Computed values

MgCd3Te4(100) surface (Amm2); r²SCAN+rVV10; surface energy γ: 0.40 J m-2
C11H10N4O (Aea2); r²SCAN+rVV10; E_hull: 190 meV/atom; cohesive energy per atom: 5.11 eV atom⁻¹; ρ: 1.55 g/cm^3
C13H8ClCuN5O (P21/m); r²SCAN+rVV10; 3d orbital population per Cu atom (occupied states): 9.3; band center ε_3d − E_VBM of occupied Cu states: -2.28 eV; 2p orbital population per C atom (occupied states): 2.6; band center ε_2p − E_VBM of occupied C states: -5.37 eV; 2p orbital population per O atom (occupied states): 4.7; band center ε_2p − E_VBM of occupied O states: -2.46 eV
BaSrBiSbO6(10-14) surface (R3); DFT (r2SCAN); surface energy γ: 0.78 J m-2
BiNb3(PO4)6 (R3); DFT (r2SCAN); electron effective mass m*: 7.30 mₑ
Sr3MnTi2O9 (P-3m1); r²SCAN+U; average QTAIM charge of Sr: 1.63 e; average QTAIM charge of Mn: 2.03 e; average QTAIM charge of Ti: 2.37 e; average QTAIM charge of O: -1.29 e
SrMg2Zn6 (Immm); DFT (r2SCAN); stiffness coefficient c11: 39.7 GPa; stiffness coefficient c12: 29.7 GPa; stiffness coefficient c13: 54.3 GPa; stiffness coefficient c22: 55.7 GPa; stiffness coefficient c23: 35.7 GPa; stiffness coefficient c33: 106 GPa
BaCaCo2Fe2O7 (P1); r²SCAN+U; average QTAIM atomic volume of Ba: 25.0 Å³; average QTAIM atomic volume of Ca: 11.7 Å³; average QTAIM atomic volume of Co: 11.0 Å³; average QTAIM atomic volume of Fe: 9.5 Å³; average QTAIM atomic volume of O: 14.7 Å³